Simulation summary

DFT (PBE) predicts that Ga12FeY4 (Im-3m) has a unit cell volume (34 atoms) of 637.8 Å³ and a volume per atom of 18.76 Å³.